Simulation summary

ZrScC4 [P6/mmm] by LAK (remark: doubtful: it includes the strain energy of another functional's geometry) => formation energy 0.73 eV per atom
RbNiFeF6 [P312] by r2SCAN+U => formation energy -2.64 eV per atom
CoSb2 [Pnnm] by r2SCAN => formation energy -0.08 eV per atom; vs experiment: CoSb2 (P21/c): formation enthalpy = -13 kcal/mol (single crystal, 298 K)
MgIr2Ge [Cmcm] by r2SCAN => formation energy -0.35 eV per atom
NiV2F12 [P21] by r2SCAN+U+rVV10 => formation energy -2.70 eV per atom
SrAgCu2 [R-3m] by MACE-MPA-0 (machine-learned potential) => formation energy -0.08 eV per atom
AgNiRuF6 [P-31c] by r2SCAN+U => formation energy -1.83 eV per atom
LaAg9Zn3 [C2/m] by r2SCAN => formation energy -0.14 eV per atom
BiMnO3 [R3m] by r2SCAN => formation energy -1.70 eV per atom
K2NiNp3O12 [C2/m] by r2SCAN => formation energy -2.50 eV per atom
Cs2Cu3FeF12 [P1] by r2SCAN+U => formation energy -2.32 eV per atom
Ni2O3 [Ia-3] by PBEsol (remark: doubtful) => formation energy -0.82 eV per atom; vs experiment: Ni2O3 (phase not stated): formation enthalpy = -489.5 kJ/mol, or -1.015 eV/atom
MnAl3 [P42/mnm] by r2SCAN => formation energy -0.13 eV per atom; vs experiment: MnAl3 (phase not stated): formation enthalpy = -15.3 kcal/mol (298 K)
RbAgAlF6 [C2] by optB88-vdW (remark: doubtful: it includes the strain energy of another functional's geometry) => formation energy -2.75 eV per atom
La2Mg5Si3 [P4mm] by r2SCAN => formation energy -0.42 eV per atom
BaPdS2 [Cmcm] by HSE06 => formation energy -1.44 eV per atom
BiNbO4 [C2/c] by r2SCAN => formation energy -2.17 eV per atom
ScGeTe4 [Cmc21] by r2SCAN+D4 => formation energy -0.57 eV per atom
Sr2ZnGa3 [Cm] by PBEsol => formation energy -0.46 eV per atom
TiIrCoCu [Pmmm] by PBEsol => formation energy -0.40 eV per atom
CdHg2S2Se [Cmc21] by GAM => formation energy -0.17 eV per atom
NiGe [P4/nmm] by LAK => formation energy -0.05 eV per atom
SrZn2Bi2 [I4/mmm] by r2SCAN+rVV10 => formation energy -0.34 eV per atom
Hf3Fe2Ni [P4/mmm] by LAK (remark: doubtful: it includes the strain energy of another functional's geometry) => formation energy -0.03 eV per atom
CsCdCrCl6 [P312] by r2SCAN+U+rVV10 => formation energy -1.59 eV per atom
La2Tl2SSe3 [P3m1] by vdW-DF (remark: doubtful: it includes the strain energy of another functional's geometry) => formation energy -1.62 eV per atom
Sr2ZnAsSb [Cmc21] by PET-OMat-S+D3(BJ) (machine-learned potential) => formation energy -0.89 eV per atom
KLiCuBr4 [P-1] by r2SCAN+rVV10 => formation energy -1.19 eV per atom
K2MgZnP2 [Ibam] by r2SCAN => formation energy -0.67 eV per atom
Ba8Fe3N8 [C2/m] by r2SCAN => formation energy -0.69 eV per atom
half-Heusler MgCuSn by PBEsol => formation energy -0.19 eV per atom
ordered Hf0.4Zr0.6Se2 [C2/m] by LDA (remark: doubtful: it includes the strain energy of another functional's geometry) => formation energy -1.33 eV per atom